hexagonal GeO₂; GGA-PBEsol; unit-cell volume (9 atoms) 122.8 Å³; volume per atom 13.64 Å³
Sc₂NiGaSi₅ [No. 38]; r²SCAN; unit-cell volume (18 atoms) 290.9 Å³
LiAlSi₂O₆ [No. 21]; HSE; unit-cell volume 260.4 Å³; number of formula units Z 2; volume per atom 13.02 Å³
Zn₂HgSe₂Te [No. 8]; WC; unit-cell volume (12 atoms) 313.7 Å³
MoRuGe₂ [No. 4]; optB88-vdW; unit-cell volume 122.4 Å³; number of atoms in the cell 8
Y4SiI5 [C2/m]; r²SCAN+rVV10; unit-cell volume (20 atoms) 663.2 Å³; volume per atom 33.16 Å³
TaTiO₄ [No. 65]; GGA-PBE; unit-cell volume (12 atoms) 137.3 Å³; volume per atom 11.44 Å³
PbO [Pmn21]; rev-vdW-DF2; unit-cell volume 76.24 Å³; number of formula units Z 2; volume per atom 19.06 Å³